DFT results

At the LDA level, ordered Mg0.25Cd0.75Se (Pmm2, #25) shows a volume of 27.1 Å3/atom.
According to r²SCAN, Pd5FeMn2 (I4/mmm, #139) has a volume of 14.6 Å3/atom.
According to r²SCAN, titanium oxydifluoride (C2/c, #15) has a volume of 12.9 Å3/atom.
According to r²SCAN, CuO5Se (P21/c, #14) has a volume of 13.0 Å3/atom.
At the r2SCAN+rVV10 level, GaCo3Sc2 (R-3m, #166) (uniaxial [1-100] strain of +0.5%) shows a volume of 13.8 Å3/atom.
According to r²SCAN, Ga3Ag3Sr (R-3m, #166) has a volume of 20.5 Å3/atom.
At the HSE06+D3 level, In2TiF6 (P-3m1) shows a volume of 19.2 Å3/atom.
At the r²SCAN level, CrAsSe (Pca21, #29) shows a volume of 19.1 Å3/atom.
According to optB88-vdW, ordered AlP0.5Sb0.5 (R3m, #160) (uniaxial [0001] strain of +0.75%) has a volume of 25.3 Å3/atom.
At the GGA-PBEsol level, HfCaSe3 (P-1, #2) shows a volume of 25.8 Å3/atom.
According to r²SCAN, NiMnCrNbTi (Pm, #6) has a volume of 13.8 Å3/atom.
According to r2SCAN+rVV10, PbTlBr2Cl (Cmcm, #63) has a volume of 32.6 Å3/atom.